DFT results

When TiPoO4 in Cmc21 is calculated with r2SCANh, the cell volume per atom is 12.6 Å³ per atom.
When orthorhombic AgLa2N in Cmcm is calculated with r2SCAN meta-GGA, the cell volume per atom is 22.8 Å³ per atom.